## Bi8Se3 in R-3m, (0001) surface, ending in Bi over Bi, Bi, Bi and Bi
r²SCAN+rVV10 results
WF: 4.03 eV

## La2Ru3Ge in R-3m, (0001)-oriented surface
DFT (PBEsol) results
WF: 2.66 eV

## Mg2Pd3Sb in P-3m1, (10-10)-oriented surface, 7.8 Å film
r2SCAN meta-GGA results
WF: 4.26 eV

## TmNi2B2C in I4/mmm, (001)-oriented surface, outermost layer TmC, subsurface B
r2SCAN meta-GGA results
WF: 3.19 eV

## NbBe12 in I4/mmm, (100)-oriented surface, outermost layer Be, subsurface Be and 4 Be
r2SCAN meta-GGA results
WF: 4.89 eV

## Y2RhSn in P21/m, (100) surface, 5.8 Å film
DFT (PBEsol) results
WF: 3.86 eV

## ordered Zr0.25Ti0.75 in P63/mmc, (10-12)-oriented surface
r2SCAN meta-GGA results
WF: 3.58 eV

## Pt6Si5 in P21/m, (115)-oriented surface
RPBE results
WF: 4.84 eV

## Ag5Au4Zn2 in P-1, (021)-oriented surface
r2SCAN meta-GGA results
WF: 4.70 eV

## Ti6N5 in C2/m, (010)-oriented surface, outermost layer a half-occupied layer of Ti2N, subsurface Ti2N2
r2SCAN meta-GGA results
WF: 3.05 eV

## ZrCd2 in I4/mmm, (107) surface
DFT (PBEsol) results
WF: 4.03 eV

## RuIrO4 in Cmmm, (010)-oriented surface, outermost layer O, subsurface RuIrO2
r2SCAN meta-GGA results
WF: 5.98 eV

## ScWB4 in Cmmm, (010)-oriented surface
r2SCAN meta-GGA results
WF: 4.11 eV

## Zr2Sn in I4/mcm, (101)-oriented surface, 4.4 Å film
v2-sregTM results
WF: 3.93 eV

## MoRuB4 in Pmmn, (012)-oriented surface
r2SCAN meta-GGA results
WF: 4.87 eV

## Hf2WC3 in P63/mmc, (10-12) surface
r2SCAN meta-GGA results
WF: 3.56 eV

## Hf3Al4C6 in R-3m, (0001)-oriented surface, outermost layer Al, subsurface C
r2SCAN meta-GGA results
WF: 4.15 eV

## Fe10GaB3 in Fm-3m, (111)-oriented surface
r2SCAN meta-GGA results
WF: 4.05 eV

## La3Zn2Al in P4/mmm, (110)-oriented surface, 13.0 Å film
DFT (PBEsol) results
WF: 3.10 eV

## Sc4P3Te in P63/mmc, (0001)-oriented surface
r2SCAN meta-GGA results
WF: 4.69 eV

## InGa2Sn in P4/nmm, (101)-oriented surface, 8.2 Å film
r2SCAN meta-GGA results
WF: 4.02 eV

## BaIrP in P213, (110)-oriented surface, outermost layer Ba, subsurface BaIrP
r2SCAN meta-GGA results
WF: 1.86 eV

## EuSi2 in I41/amd, (101)-oriented surface, outermost layer Eu, subsurface Si
r2SCAN meta-GGA results
WF: 2.49 eV

## Ir3Zn7 in C2/m, (110)-oriented surface, 14.7 Å film
HSE06 hybrid DFT results
WF: 4.22 eV